antiperovskite Mn4N (Pm-3m) was studied in DFT (r2SCAN), where its conventional cell volume (Z = 1) equals 62.65 Å³ and its volume per atom equals 12.53 Å³.

Within PET-OMAD-S (machine-learned potential), orthorhombic InGaAlAs3 (Imm2) is found to have a conventional cell volume (Z = 2) of 294.4 Å³ and a volume per atom of 24.53 Å³.

Within HISS, rhombohedral Sr2Au3Pb (R-3m) is found to have a conventional cell volume (hexagonal axes, 18 atoms) of 454.0 Å³.

monoclinic Li15IrNb2O15 (C2/m) was studied in DFT (r2SCAN), where its conventional cell volume equals 631.0 Å³ and its number of formula units Z equals 2.

tetragonal Sr2MnPt4Ga3 (P-4m2) was studied in DFT (r2SCAN), where its conventional cell volume equals 196.4 Å³ and its number of atoms in the cell equals 10.

Within DFT (r2SCAN), orthorhombic Re6SiB2 (Pbcn) is found to have a conventional cell volume (Z = 4) of 439.2 Å³ and a volume per atom of 12.20 Å³.

Within DFT (r2SCAN), tetragonal TaWMo (I4mm) is found to have a conventional cell volume of 98.36 Å³, a number of atoms in the cell of 6 and a volume per atom of 16.39 Å³.

Within DFT (PBE), tetragonal La2ZnTi3O10 (I-4m2) is found to have a conventional cell volume (32 atoms) of 404.3 Å³ and a volume per atom of 12.63 Å³.